Computed values

amorphous Zn0.42Ga0.29Ge0.29O1.43 by r2SCAN+rVV10 (remark: a learned potential made the glass) → dielectric constant (electronic part) 3.58, zero-frequency dielectric constant 11.4
amorphous Sn0.78Ga0.13Zn0.09O1.85 by r2SCAN+rVV10 (remark: a learned potential made the glass) → dielectric constant (electronic part) 4.23, zero-frequency dielectric constant 14.3
amorphous Ge0.23As0.18Te0.18Se0.41 by r2SCAN+rVV10 (remark: a learned potential made the glass) → dielectric constant (electronic part) 9.21, zero-frequency dielectric constant 13.5
amorphous silicon aluminum oxynitride (Al/(Si+Al) = 0.47, N/(N+O) = 0.07) by r2SCAN+rVV10 (remark: a learned potential made the glass) → dielectric constant (electronic part) 2.55, zero-frequency dielectric constant 5.96
amorphous Ga0.2Ge0.14Si0.16S0.5 by r2SCAN+rVV10 (remark: a learned potential made the glass) → dielectric constant (electronic part) 7.31, zero-frequency dielectric constant 11.7
amorphous La0.6Ti0.25Zr0.1Si0.05O1.7 by r2SCAN+rVV10 (remark: a learned potential made the glass) → dielectric constant (electronic part) 4.37, zero-frequency dielectric constant 23.8
amorphous As33Se67 by r2SCAN+rVV10 (remark: a learned potential made the glass) → dielectric constant (electronic part) 8.04, zero-frequency dielectric constant 10.5
amorphous Si0.67B0.28P0.05O1.89 by r2SCAN+rVV10 (remark: a learned potential made the glass) → dielectric constant (electronic part) 2.14, zero-frequency dielectric constant 3.75
amorphous Sn0.34Al0.32In0.2Ga0.14O1.67 by r2SCAN+rVV10 (remark: a learned potential made the glass) → dielectric constant (electronic part) 3.78, zero-frequency dielectric constant 12.7
amorphous HfO2-Al2O3-La2O3-TiO2 (25 mol% TiO2, 16.4 mol% Al2O3 and 15.1 mol% La2O3, balance HfO2) by r2SCAN+rVV10 (remark: a learned potential made the glass) → dielectric constant (electronic part) 4.06, zero-frequency dielectric constant 18.6
amorphous 90.5Al₂O₃–9.5ZrO₂ (mol%) by r2SCAN+rVV10 (remark: a learned potential made the glass) → dielectric constant (electronic part) 2.93, zero-frequency dielectric constant 9.55
amorphous silicon boron aluminum oxynitride (B/(Si+B+Al) = 0.31, Al/(Si+B+Al) = 0.12, N/(N+O) = 0.57) by r2SCAN+rVV10 (remark: a learned potential made the glass) → dielectric constant (electronic part) 3.15, zero-frequency dielectric constant 6.28
amorphous Hf58La28Si8Ba6 oxynitride with 14% N by r2SCAN+rVV10 (remark: a learned potential made the glass) → dielectric constant (electronic part) 4.41, zero-frequency dielectric constant 20.5
amorphous Al0.73Hf0.2Y0.07O1.6 by r2SCAN+rVV10 (remark: a learned potential made the glass) → dielectric constant (electronic part) 3.23, zero-frequency dielectric constant 11.9